Computed values

DFT-r2SCAN predicts that Ca4SiN4(110) (space group P21/c, #14) has a surface energy σ of 1.18 J m-2. DFT-r2SCAN predicts that the (11-1) surface of Na3BiSb2Se6 (space group P-1) has a surface energy σ of 0.26 J m-2. DFT-HSE06 predicts that the (10-10) surface of La6GaSn2 (space group P-62m) (7.1 Å film) (remark: doubtful: it includes the strain energy of another functional's geometry) has a surface energy σ of 0.90 J m-2. r²SCAN+rVV10 predicts that Hg2SnS2Br2(10-2) (space group P21/c, #14) (terminated by S over Hg, S and Sn) has a surface energy σ of 0.21 J m-2. PET-OMat-S (machine-learned potential) predicts that Rh2WO6(001) (space group P42/mnm, #136) (18.0 Å thin film) has a surface energy σ of 1.43 J m-2. DFT-r2SCAN predicts that the (001) surface of SrZn (space group Pnma) has a surface energy σ of 0.56 J m-2. DFT-r2SCAN gives the (101) surface of Ti5Si4 (space group Pnma) a surface energy σ of 2.04 J m-2. r²SCAN+D4 gives tetraphosphorus decasulfide(100) (space group P-1, #2) a surface energy σ of 0.09 J m-2.